Computed values

1. TaWNb2C4 (P3m1): r2SCAN+SOC conventional cell volume 89.87 Å³, number of atoms in the cell 8, volume per atom 11.23 Å³
2. CePaAsN2 (I4mm): r²SCAN cell volume 181.0 Å³, number of formula units Z 2
3. Al6N4AsP (Cm): PBE cell volume V 325.5 Å³, number of formula units Z 2
4. Co3Cr4(PO4)6 (P-1): r2SCAN+rVV10 unit cell volume 394.1 Å³, number of formula units Z 1
5. BaSbO3 (R-3): SevenNet-0 (machine-learned potential) conventional cell volume (hexagonal axes) 471.4 Å³, number of atoms in the cell 30, volume per atom 15.71 Å³
6. RbBOF2 (Pnma): r²SCAN volume of the unit cell 294.0 Å³, number of atoms in the cell 20
7. Ti6Zn2C (P-62m): r2SCAN+SOC unit cell volume (Z = 1) 132.5 Å³, volume per atom 14.72 Å³
8. Mn2Pd3S6 (R-3m): r²SCAN unit cell volume (hexagonal axes) 703.9 Å³, number of atoms in the cell 33
9. SrSeF (Cmce): vdW-DF3-opt2 unit cell volume (Z = 8) 517.7 Å³
10. CrNi4 (I4/m): r²SCAN volume of the conventional unit cell 104.8 Å³, number of atoms in the cell 10, volume per atom 10.48 Å³
11. NbSnPt2S8 (P2/m): r2SCAN+rVV10 conventional cell volume (12 atoms) 244.0 Å³
12. ScBrCl2 (P1): rVV10 volume of the conventional unit cell 218.8 Å³, number of atoms in the cell 8